| Compound | Space group | Theory | Convex hull distance ΔE_hull [meV per atom] | Density [g/cm^3] |
|---|---|---|---|---|
| CuCr2(P2O7)2 | P21/c | r²SCAN+U | 0.0 | 3.29 |